Calculated properties

r²SCAN predicts that Ga2ZnPtSr (I-4m2) has a density of electronic states at ε_F of 0.46 per eV per atom.
r²SCAN predicts that Ir3La2Sb4 (Pnma) has a bandgap calculated with spin–orbit coupling (SOC) of 0.00 eV.